DFT results

MS2 run on L12-ordered CrPt3, +2.25% biaxial strain in the (110) plane finished: D(E) averaged from about 0.2 eV below to about 0.2 eV above EF = 1.060 states/eV per atom, average vF = 2.941 10⁵ m/s, spin polarisation of the electronic states near the Fermi level = 48.51 %, highest spin moment of any atom = 2.836 Bohr magnetons, strain energy per atom = 21.67 meV per atom, direction-averaged in-plane stress σip (positive for tension) = 10.18 GPa; vs experiment: unstrained CrPt3 (Pm-3m): ordered moment 2.22 μB (for Cr, 300 K, ordered alloy)